We ran r2SCAN on HfNbGe₂ (space group P-6m2, no. 187) (under 5 GPa pressure) and found that its reflectivity at 589 nm is 42.12 %, its n(589 nm) is 3.104, its k at 589 nm is 2.146, its n(193 nm) is 1.620 and its k at 193 nm is 1.988. When V₈Ga₂PbSi (space group I4/mmm, no. 139) is calculated with PBEsol, the reflectivity at 589 nm is 55.28 %, the n(589 nm) is 4.376, the n(193 nm) is 1.607 and the k at 193 nm is 2.527. We ran MGGAC on V₃Re₅ (space group P4/mmm, no. 123) and found that its reflectivity at 589 nm is 50.65 %, its n(589 nm) is 4.216, its k at 589 nm is 2.639, its n(193 nm) is 0.999 and its k at 193 nm is 3.102. When ZrTi₂Mo (space group P4/mmm, no. 123) is calculated with PBEsol, the reflectivity at 589 nm is 60.30 %, the n(589 nm) is 3.362, the k at 589 nm is 3.853, the n(193 nm) is 0.840 and the k at 193 nm is 2.210. When TiTaGaC (space group P-3m1, no. 164) is calculated with r2SCAN, the reflectivity at 589 nm is 47.51 %, the n(589 nm) is 3.418, the k at 589 nm is 2.555, the n(193 nm) is 1.770 and the k at 193 nm is 2.459. When Nb₃MoRu₂ (space group P4/mmm, no. 123) (uniaxial [001] strain of -0.75%) is calculated with MS0, the reflectivity at 589 nm is 63.28 %, the n(589 nm) is 4.389, the k at 589 nm is 4.332, the n(193 nm) is 0.987 and the k at 193 nm is 3.170. We ran r2SCAN on VAgCd₂ (space group P4/mmm, no. 123) (same cell size and shape as VCuCd₂) and found that its reflectivity at 589 nm is 61.12 %, its n(589 nm) is 5.430, its k at 589 nm is 3.809, its n(193 nm) is 1.219 and its k at 193 nm is 1.957. We ran optB86b-vdW on Zr₂Co₂Li (space group Immm, no. 71) (uniaxial [010] strain of -3%) and found that its reflectivity at 589 nm is 55.46 %, its n(589 nm) is 3.537, its k at 589 nm is 3.344, its n(193 nm) is 0.696 and its k at 193 nm is 2.199. When NiSnSb₂ (space group P3m1, no. 156) is calculated with r2SCAN, the reflectivity at 589 nm is 52.30 %, the n(589 nm) is 2.796, the k at 589 nm is 3.006, the n(193 nm) is 0.980 and the k at 193 nm is 1.974. When ZrPt₆Cu (space group P4/mmm, no. 123) (under 16 GPa pressure) is calculated with LDA, the reflectivity at 589 nm is 58.83 %, the n(589 nm) is 4.497, the k at 589 nm is 3.671, the n(193 nm) is 1.336 and the k at 193 nm is 1.882. We ran PBEsol on KRuBi₂O₆ (space group R3, no. 146) ((0001)-plane biaxial strain: -3.6%) and found that its reflectivity at 589 nm is 20.54 %, its n(589 nm) is 2.330, its k at 589 nm is 0.801, its n(193 nm) is 1.959 and its k at 193 nm is 1.756. We ran r2SCAN on Cu₂GeS₃ (space group Cm, no. 8) (Cm ordered phase) and found that its reflectivity at 589 nm is 26.54 %, its n(589 nm) is 2.868, its k at 589 nm is 0.809, its n(193 nm) is 2.315 and its k at 193 nm is 1.601. We ran PBEsol on InAl3N2As2 (space group Cmm2) and found that its reflectivity at 589 nm is 17.88 %, its n(589 nm) is 2.228, its k at 589 nm is 0.658, its n(193 nm) is 1.775 and its k at 193 nm is 2.222.